First-principles data

| Crystal | Symmetry | Functional | Result | experiment |
|---|---|---|---|---|
| LiAc3Ti2O9 | P-3m1 | r2SCAN shifted to the HSE06 gap | long-wavelength refractive index 2.16; high-frequency dielectric constant 4.66; refractive index at a wavelength of 589 nm 2.21; optical birefringence (λ → ∞) 0.016; optical birefringence at 589 nm 0.018; reciprocal dispersive power 33 | - |
| RbTlPdBr4 | Pmmm | r2SCAN+rVV10 shifted to the HSE06 gap | long-wavelength refractive index 1.96; high-frequency dielectric constant 3.85; refractive index at a wavelength of 589 nm 2.05; optical birefringence (λ → ∞) 0.243; optical birefringence at 589 nm 0.312; direct-transition absorption onset at α = 1 × 10⁴ cm⁻¹ 3.24 eV | - |
| K4SnBr6 | R-3c | r2SCAN+rVV10 shifted to the HSE06 gap | long-wavelength refractive index 1.85; high-frequency dielectric constant 3.43; refractive index at a wavelength of 589 nm 1.92; optical birefringence (λ → ∞) 0.004; optical birefringence at 589 nm 0.005; reciprocal dispersive power 16 | - |
| Rb2Ni3S4 | Fmmm | r2SCAN shifted to the HSE06 gap | long-wavelength refractive index 2.37; high-frequency dielectric constant 5.64; refractive index at a wavelength of 589 nm 2.60; optical birefringence (λ → ∞) 0.164; optical birefringence at 589 nm 0.164; direct-transition absorption onset at α = 1 × 10⁴ cm⁻¹ 2.65 eV | - |
| K2LiMnBr5 | Cmc21 | r2SCAN+U+rVV10 shifted to the HSE06 gap | long-wavelength refractive index 1.74; high-frequency dielectric constant 3.04; refractive index at a wavelength of 589 nm 1.77; optical birefringence (λ → ∞) 0.012; optical birefringence at 589 nm 0.013; reciprocal dispersive power 34 | - |
| Fr2NaCuF6 | Fm-3m | r2SCAN shifted to the HSE06 gap | long-wavelength refractive index 1.63; high-frequency dielectric constant 2.65; refractive index at a wavelength of 589 nm 1.66; reciprocal dispersive power 28; direct-transition absorption onset at α = 1 × 10⁴ cm⁻¹ 3.87 eV; calculated absorption onset energy minus bandgap 0.14 eV | - |
| RaPb3F8 | I4/mmm | r2SCAN shifted to the HSE06 gap | long-wavelength refractive index 1.73; high-frequency dielectric constant 3.00; refractive index at a wavelength of 589 nm 1.76; optical birefringence (λ → ∞) 0.000; optical birefringence at 589 nm 0.000; reciprocal dispersive power 40 | - |
| LaCeCu2O2Te2 | P4mm | r2SCAN shifted to the HSE06 gap | long-wavelength refractive index 2.64; high-frequency dielectric constant 6.96; refractive index at a wavelength of 589 nm 2.85; optical birefringence (λ → ∞) 0.046; optical birefringence at 589 nm 0.064; direct-transition absorption onset at α = 1 × 10⁴ cm⁻¹ 2.17 eV | - |
| CsCaScF6 | Imma | r2SCAN shifted to the HSE06 gap | long-wavelength refractive index 1.43; high-frequency dielectric constant 2.05; refractive index at a wavelength of 589 nm 1.44; optical birefringence (λ → ∞) 0.011; optical birefringence at 589 nm 0.012; reciprocal dispersive power 82 | - |
| Cs5AuP2 | P63/mmc | r2SCAN+rVV10 shifted to the HSE06 gap | long-wavelength refractive index 2.55; high-frequency dielectric constant 6.52; refractive index at a wavelength of 589 nm 3.05; optical birefringence (λ → ∞) 0.446; optical birefringence at 589 nm 0.993; direct-transition absorption onset at α = 1 × 10⁴ cm⁻¹ 1.39 eV | - |
| Fr2KAgF6 | Fm-3m | r2SCAN shifted to the HSE06 gap | long-wavelength refractive index 1.66; high-frequency dielectric constant 2.74; refractive index at a wavelength of 589 nm 1.70; reciprocal dispersive power 16; direct-transition absorption onset at α = 1 × 10⁴ cm⁻¹ 3.08 eV; calculated absorption onset energy minus bandgap 0.00 eV | - |
| K3SnF7 | Cm | r2SCAN shifted to the HSE06 gap | long-wavelength refractive index 1.40; high-frequency dielectric constant 1.97; refractive index at a wavelength of 589 nm 1.41; optical birefringence (λ → ∞) 0.005; optical birefringence at 589 nm 0.005; reciprocal dispersive power 91 | - |
| Pb2NbO2(SeO3)2Cl | P21 | r2SCAN shifted to the HSE06 gap | long-wavelength refractive index 2.05; high-frequency dielectric constant 4.22; refractive index at a wavelength of 589 nm 2.11; optical birefringence (λ → ∞) 0.131; optical birefringence at 589 nm 0.144; reciprocal dispersive power 26 | - |
| scandium orthotantalate (ScTaO4) | Pnc2 | r2SCAN shifted to the HSE06 gap | long-wavelength refractive index 2.10; high-frequency dielectric constant 4.40; refractive index at a wavelength of 589 nm 2.14; optical birefringence (λ → ∞) 0.095; optical birefringence at 589 nm 0.102; reciprocal dispersive power 35 | - |
| C8H11FN6O7 | Cc | r2SCAN+rVV10 shifted to the HSE06 gap | long-wavelength refractive index 1.76; high-frequency dielectric constant 3.11; refractive index at a wavelength of 589 nm 1.81; optical birefringence (λ → ∞) 0.435; optical birefringence at 589 nm 0.493; reciprocal dispersive power 19 | - |
| Ca3Co(CN)3 | P63/m | r2SCAN shifted to the HSE06 gap | long-wavelength refractive index 2.61; high-frequency dielectric constant 6.81; refractive index at a wavelength of 589 nm 3.28; optical birefringence (λ → ∞) 0.631; optical birefringence at 589 nm 1.125; direct-transition absorption onset at α = 1 × 10⁴ cm⁻¹ 2.15 eV | - |
| C2H13B11KNO | C2/m | r2SCAN+rVV10 shifted to the HSE06 gap | long-wavelength refractive index 1.74; high-frequency dielectric constant 3.02; refractive index at a wavelength of 589 nm 1.76; optical birefringence (λ → ∞) 0.078; optical birefringence at 589 nm 0.085; reciprocal dispersive power 45 | - |
| Rb2TaSBr5 | I4mm | r2SCAN+rVV10 shifted to the HSE06 gap | long-wavelength refractive index 2.03; high-frequency dielectric constant 4.11; refractive index at a wavelength of 589 nm 2.13; optical birefringence (λ → ∞) 0.082; optical birefringence at 589 nm 0.095; direct-transition absorption onset at α = 1 × 10⁴ cm⁻¹ 3.22 eV | - |
| post-aragonite barium carbonate | - | r2SCAN shifted to the HSE06 gap | long-wavelength refractive index 1.74; high-frequency dielectric constant 3.03; refractive index at a wavelength of 589 nm 1.76; optical birefringence (λ → ∞) 0.162; optical birefringence at 589 nm 0.171; reciprocal dispersive power 60 | BaCO3 (aragonite type, Pnma): refractive index = 1.62 (average over the principal directions); BaCO3 (witherite, Pnma): size of the birefringence = 0.148 (at 589 nm, gamma minus alpha) |
| Rb2RuBr4F2 | C2/m | r2SCAN+rVV10 shifted to the HSE06 gap | long-wavelength refractive index 1.87; high-frequency dielectric constant 3.48; refractive index at a wavelength of 589 nm 1.94; optical birefringence (λ → ∞) 0.223; optical birefringence at 589 nm 0.286; direct-transition absorption onset at α = 1 × 10⁴ cm⁻¹ 3.21 eV | - |
| SrVSiO5 | C2/c | r2SCAN+U shifted to the HSE06 gap | long-wavelength refractive index 2.01; high-frequency dielectric constant 4.03; refractive index at a wavelength of 589 nm 2.10; optical birefringence (λ → ∞) 0.322; optical birefringence at 589 nm 0.415; direct-transition absorption onset at α = 1 × 10⁴ cm⁻¹ 2.60 eV | - |
| RbKSc2S4 | P-6m2 | r2SCAN shifted to the HSE06 gap | long-wavelength refractive index 2.24; high-frequency dielectric constant 5.03; refractive index at a wavelength of 589 nm 2.37; optical birefringence (λ → ∞) 0.126; optical birefringence at 589 nm 0.168; reciprocal dispersive power 13 | - |
| Ca2HfSnO6 | P21/c | r2SCAN shifted to the HSE06 gap | long-wavelength refractive index 1.92; high-frequency dielectric constant 3.70; refractive index at a wavelength of 589 nm 1.95; optical birefringence (λ → ∞) 0.014; optical birefringence at 589 nm 0.015; reciprocal dispersive power 46 | - |
| Ba2PtAmO6 | C2/m | r2SCAN shifted to the HSE06 gap | long-wavelength refractive index 2.41; high-frequency dielectric constant 5.79; refractive index at a wavelength of 589 nm 2.74; optical birefringence (λ → ∞) 0.043; optical birefringence at 589 nm 0.162; direct-transition absorption onset at α = 1 × 10⁴ cm⁻¹ 2.18 eV | - |